Calculated properties

1. rhombohedral rhodium thallium sulfide Rh3Tl2S2 (#166): PBEsol + spin-orbit coupling electrical resistivity along the a axis at 300 K 110 uOhm cm, electrical resistivity along the c axis at 300 K 83 uOhm cm
2. tetragonal CuPSiZr (#129): r²SCAN electrical resistivity along the a axis at 300 K 12 uOhm cm, electrical resistivity along the c axis at 300 K 34 uOhm cm
3. MgRh4Zn2Si (P4/mmm): r²SCAN electrical resistivity along the a axis at 300 K 4.4 uOhm cm, electrical resistivity along the c axis at 300 K 4.9 uOhm cm
4. LaMg4Cu (P-62m): r²SCAN electrical resistivity along the a axis at 300 K 76 uOhm cm, electrical resistivity along the c axis at 300 K 19 uOhm cm
5. tetragonal lanthanum rhodium aluminum silicide LaRhAl4Si2 (#123): r²SCAN electrical resistivity along the a axis at 300 K 30 uOhm cm, electrical resistivity along the c axis at 300 K 47 uOhm cm
6. orthorhombic BaSr2Al2Sn2 intermetallic (#71): PBEsol + spin-orbit coupling electrical resistivity along the a axis at 300 K 36 uOhm cm, b-axis resistivity at 300 K 62 uOhm cm, electrical resistivity along the c axis at 300 K 370 uOhm cm
7. hexagonal calcium palladium germanide Ca2PdGe3 (#191): r²SCAN electrical resistivity along the a axis at 300 K 33 uOhm cm, electrical resistivity along the c axis at 300 K 26 uOhm cm
8. tetragonal LaNiGa3 intermetallic (#107): r²SCAN electrical resistivity along the a axis at 300 K 21 uOhm cm, electrical resistivity along the c axis at 300 K 27 uOhm cm
9. tetragonal yttrium platinum antimonide YPt5Sb (#123): r²SCAN electrical resistivity along the a axis at 300 K 20 uOhm cm, electrical resistivity along the c axis at 300 K 13 uOhm cm
10. hexagonal scandium silicide Sc3Si5 (#189): r²SCAN electrical resistivity along the a axis at 300 K 40 uOhm cm, electrical resistivity along the c axis at 300 K 44 uOhm cm
11. trigonal titanium oxide Ti6O (#162): r²SCAN electrical resistivity along the a axis at 300 K 96 uOhm cm, electrical resistivity along the c axis at 300 K 42 uOhm cm
12. Ti3B4 (Immm): r²SCAN electrical resistivity along the a axis at 300 K 8.4 uOhm cm, b-axis resistivity at 300 K 17 uOhm cm, electrical resistivity along the c axis at 300 K 19 uOhm cm
13. super-Cmcm InSb: PBEsol + spin-orbit coupling electrical resistivity along the a axis at 300 K 15 uOhm cm, b-axis resistivity at 300 K 22 uOhm cm, electrical resistivity along the c axis at 300 K 39 uOhm cm